Formula & Symmetry & Functional & Plasma frequency [eV] & Rms Fermi velocity [×10⁵ m/s] & Resistivity times mean free path [×10⁻¹⁶ Ω m²] & Lowest plasma frequency [eV] & Highest plasma frequency [eV] & Resistivity times mean free path along best axis [×10⁻¹⁶ Ω m²] \\
\hline
Mg$_{5}$Pt$_{6}$Zn & #65 & r²SCAN & 6.74 & 11.5 & 12.9 & 6.13 & 7.61 & 9.90 \\